{"compound": "BaPt₂Ga", "space_group": "#194", "method": "r2SCAN meta-GGA", "mean Bader basin volume (Ba) [Å³]": 27.7, "mean Bader basin volume (Pt) [Å³]": 25.4, "mean Bader basin volume (Ga) [Å³]": 16.6}
{"compound": "Sc₄RuRh₃", "space_group": "#47", "method": "r2SCAN meta-GGA", "mean Bader basin volume (Sc) [Å³]": 10.0, "mean Bader basin volume (Ru) [Å³]": 22.9, "mean Bader basin volume (Rh) [Å³]": 22.8}
{"compound": "CsBr₂", "space_group": "#139", "method": "r2SCAN+rVV10", "mean Bader basin volume (Cs) [Å³]": 38.8, "mean Bader basin volume (Br) [Å³]": 40.2}
{"compound": "Sr₂Pt₃ZnAs₄", "space_group": "#115", "method": "r2SCAN meta-GGA", "mean Bader basin volume (Sr) [Å³]": 18.0, "mean Bader basin volume (Pt) [Å³]": 23.4, "mean Bader basin volume (Zn) [Å³]": 14.9, "mean Bader basin volume (As) [Å³]": 20.0}
{"compound": "Ba₃Al", "space_group": "#62", "method": "r2SCAN meta-GGA", "mean Bader basin volume (Ba) [Å³]": 43.9, "mean Bader basin volume (Al) [Å³]": 65.9}
{"compound": "BiSnF₇", "space_group": "#14", "method": "r2SCAN meta-GGA", "mean Bader basin volume (Bi) [Å³]": 15.9, "mean Bader basin volume (Sn) [Å³]": 9.3, "mean Bader basin volume (F) [Å³]": 15.5}
{"compound": "Y₂Ni₄Al₃", "space_group": "#64", "method": "r2SCAN meta-GGA", "mean Bader basin volume (Y) [Å³]": 14.9, "mean Bader basin volume (Ni) [Å³]": 20.4, "mean Bader basin volume (Al) [Å³]": 9.9}
{"compound": "CaPdBi₃", "space_group": "#38", "method": "r2SCAN+rVV10", "mean Bader basin volume (Ca) [Å³]": 15.4, "mean Bader basin volume (Pd) [Å³]": 22.2, "mean Bader basin volume (Bi) [Å³]": 34.4}
{"compound": "Cr₃MnB₄", "space_group": "#25", "method": "r2SCAN meta-GGA", "mean Bader basin volume (Cr) [Å³]": 8.7, "mean Bader basin volume (Mn) [Å³]": 8.8, "mean Bader basin volume (B) [Å³]": 7.9}
{"compound": "LaBi₃Ni₄O₁₂", "space_group": "#1", "method": "r2SCAN+U", "mean Bader basin volume (La) [Å³]": 17.4, "mean Bader basin volume (Bi) [Å³]": 14.5, "mean Bader basin volume (Ni) [Å³]": 8.7, "mean Bader basin volume (O) [Å³]": 11.7}
{"compound": "Ti₃NbSb", "space_group": "#2", "method": "r2SCAN meta-GGA", "mean Bader basin volume (Ti) [Å³]": 13.9, "mean Bader basin volume (Nb) [Å³]": 21.0, "mean Bader basin volume (Sb) [Å³]": 27.5}
{"compound": "BaZnGa₂Sn", "space_group": "#44", "method": "r2SCAN meta-GGA", "mean Bader basin volume (Ba) [Å³]": 26.9, "mean Bader basin volume (Zn) [Å³]": 19.5, "mean Bader basin volume (Ga) [Å³]": 22.9, "mean Bader basin volume (Sn) [Å³]": 28.1}